First-principles data

* ordered Ta0.25Nb1.75Mo (I4/mmm): SevenNet-l3i5 (machine-learned potential) volume of the conventional unit cell 418.8 Å³, number of atoms in the cell 24
* SnInSiN3 (Pmn21): r2SCAN+rVV10 volume of the conventional unit cell (36 atoms) 512.3 Å³, volume per atom 14.23 Å³
* Ge2SbInTe5 (P3m1): rVV10 volume of the conventional unit cell (Z = 1) 279.4 Å³
* Zr2CN (P4/mmm): DFT (PBE) volume of the conventional unit cell 50.38 Å³, number of formula units Z 1